Computed values

## Mg3CoCl8 (R-3m)
r2SCAN+U+rVV10 results
max. atomic-sphere spin moment ms: 2.68 Bohr magnetons